Task: estimate the r2SCAN meta-GGA result for RbCrUO6(OH)·H2O (No. 14).
Answer: C44 21.6 GPa, C55 10.4 GPa, C66 8.4 GPa, C15 2.5 GPa, C25 10.2 GPa and C35 -3.8 GPa

Task: estimate the r2SCAN+rVV10 result for the indium bismuth telluride In5Bi2Te (No. 8).
Answer: unscreened Drude ħω_p 5.50 eV, minimum unscreened ħω_p over polarizations 5.00 eV, energy of the lowest-lying plasmon 12.93 eV, −Re(ε)/Im(ε) at a wavelength of 633 nm 0.52, total solar absorptance of an opaque surface 27 % and T_vis of a 10 nm film 13 %

Task: estimate the HSE06+SOC result for conduction electrons in cuprous phosphate (No. 164).
Answer: thermopower at 600 K for a doping level of 1e+18 cm⁻³ -621 uV/K, thermopower at 600 K for a doping level of 1e+19 cm⁻³ -423 uV/K, thermopower at 600 K for a doping level of 1e+20 cm⁻³ -230 uV/K and thermopower at 600 K for a doping level of 1e+21 cm⁻³ -60 uV/K

Q: What does r2SCAN+rVV10 give for C4H3N3O4 (No. 14)?
A: The electron band mass is 9.90 mₑ.

Q: What does r2SCAN+rVV10 with HSE06 band edges give for Sm on Mg's site in MgAl2Se4 (R-3m) (in the growth that favours it most) (remark: further charges may be stable)?
A: The E_form (EF at midgap) is 0.34 eV.

Q: What does r2SCAN+rVV10 give for double perovskite AuAgCs2Cl6 (No. 139)?
A: The average vibrational frequency of the cesium atoms is 50 cm^-1, the average vibrational frequency of the silver atoms is 101 cm^-1, the average vibrational frequency of the gold atoms is 111 cm^-1 and the average vibrational frequency of the chlorine atoms is 155 cm^-1.

Task: estimate the r2SCAN+U result for IrRuNiBa3O9 (No. 164).
Answer: plasma energy ħω_p 0.57 eV, root mean square (RMS) electron velocity on the Fermi surface 0.73 ×10⁵ m/s, ρλ 118 ×10⁻¹⁶ Ω m², min. plasma freq. 0.19 eV, maximum plasma energy ħω_p 0.69 eV and electrical resistivity times electron mean free path (ρ·λ) for transport along the best axis 83.2 ×10⁻¹⁶ Ω m²

Q: What does r2SCAN meta-GGA give for Cu2InGa5P4S4 (I-42m)?
A: The mean atomic volume is 20 Å³ per atom.